Calculated properties

Task: estimate the r2SCAN meta-GGA result for cubic Ca3MgAl in #221.
Answer: Ca 3d PDOS at E_F (states/eV/Ca atom) 0.54 and Al 3p PDOS at E_F (states/eV/Al atom) 0.61